Ge2Se5 [C2]; r2SCAN+rVV10; theoretical density 4.77 g cm⁻³; energy above the convex hull of competing phases 15 meV atom⁻¹; cohesive energy (E<sub>coh</sub>) 3.33 eV/atom
CuAgGeF<sub>6</sub> [P-31c, no. 163]; r2SCAN; bulk resistivity times mean free path along the axis where the product is largest 598 ×10⁻¹⁶ Ω m²
ZnWO4 [P2/c], N on O's site, site 4g at 0.24 0.12 0.6; r2SCAN with HSE06 band edges (remark: further charges may be stable); trap level E<sub>t</sub> − E<sub>v</sub> (+3/+2) 1.11 eV; trap depth E<sub>c</sub> − E<sub>t</sub> (+3/+2) 3.28 eV
MgCdSe2 [R3m], Mg vacancy, in the growth that favours it most; r2SCAN+rVV10 with HSE06 band edges; ΔH<sub>f</sub> (E<sub>F</sub> = E<sub>VBM</sub> + E<sub>g</sub>/2) 1.78 eV
hcp Er; PBE (remark: 4f moments left out); Er spin moment 0.00 μ_B [experiment: ordered moment 9 μB (hcp, for Er, neutron diffraction)]
RuNb<sub>2</sub> [P-3m1, no. 164], at 6 GPa; MS0; cell volume per atom 15.8 Å³ per atom
In<sub>4</sub>Se<sub>3</sub>S<sub>2</sub> [C2/m, no. 12], at 300 K; r2SCAN+rVV10 (remark: metallic, and in good metals electrons carry most of the heat; the lattice part leaves out scattering by electrons, so may be too high); κ<sub>L</sub> along a 1.3 W m⁻¹ K⁻¹; κ<sub>L</sub>,b 2.2 W m⁻¹ K⁻¹; κ<sub>lat</sub> (c axis) 1.1 W m⁻¹ K⁻¹
TaInO<sub>4</sub> [C2/m, no. 12], at 300 K; r2SCAN; frequency at 50% cumulative lattice thermal conductivity 55 cm-1; frequency at 90% cumulative lattice thermal conductivity 212 cm-1